Calculated properties

| Compound | Symmetry | Theory | Remark | Result |
|---|---|---|---|---|
| tetragonal Al3As2Sb | I-4m2, tetragonal | PBEsol | - | C13 49.15 GPa; C33 95.06 GPa; C44 44.62 GPa; Poisson's ratio (Voigt–Reuss–Hill average) 0.272; empirically predicted hardness HV 5.277 GPa; polycrystalline longitudinal sound velocity 5.341 km/s |
| tetragonal YMn2Pb2 | I4/mmm, tetragonal | PBEsol | not the ground state | C13 59.55 GPa; C33 115.6 GPa; C44 33.62 GPa; largest single-site spin moment (m_max) 2.676 Bohr magnetons; Poisson's ratio (Voigt–Reuss–Hill average) 0.356 |